HgOs$_{2}$F$_{11}$ (C2/m, No. 12), Os-189 Moessbauer spectrometry
functional: r2SCAN
mean isomer shift against a source of ¹⁸⁹Ir: 0.36 mm/s

La$_{7}$Os$_{4}$C$_{9}$ (C2/m, No. 12), Os-189 Moessbauer spectrometry
functional: r2SCAN
mean isomer shift against a source of ¹⁸⁹Ir: -1.18 mm/s